Simulation summary

According to r²SCAN+rVV10, Sc$_3$S$_2$ (R$\bar{3}$m) has a V/N of 19.4 Å^3/atom.